Simulation summary

[r2SCAN] LaCeBe26 (F432): Fermi-level density of states = 0.28 per eV per atom